LaIr2 (Fd-3m), (111) surface, ending in half a plane of Ir over La
functional: r2SCAN
isotropic part of the surface stress tensor (positive for tension): 3.7 N/m

I4/mcm Ta2Si(112) on Fddd TiSi2(010)
functional: r2SCAN+rVV10
work per unit area to separate the interface into two free surfaces: 4.46 J m-2
shortest nearest-neighbor distance across the interface: 2.31 Å
contact potential: -0.72 eV